Sr2Mg6Al (C2/m) was studied in r2SCAN, where its ε<sub>2</sub>^inter(0.5 eV) equals 82, its ε<sub>2</sub>^inter(0.75 eV) equals 76, its ε<sub>2</sub>^inter(1 eV) equals 48, its ε<sub>2</sub>^inter(1.25 eV) equals 36, its ε<sub>2</sub>^inter(1.5 eV) equals 24 and its ε<sub>2</sub>^inter(2 eV) equals 14.

rhombohedral B<sub>6</sub>P (boron subphosphide) (No. 166) was studied in r2SCAN, where its distance between nearest boron atoms equals 1.74 Å and its shortest B–P distance equals 1.91 Å.

Ir7Si17 (Fm-3m) was studied in r2SCAN, where its magnetic moment per atom equals 0.00 μB/atom.

rhombohedral GaIr<sub>2</sub>RhSc<sub>4</sub> (No. 166) was studied in r2SCAN, where its reflectivity for light of wavelength 450 nm equals 31 %, its reflectivity for light of wavelength 550 nm equals 40 %, its reflectivity for light of wavelength 633 nm equals 52 % and its reflectivity for light of wavelength 650 nm equals 55 %.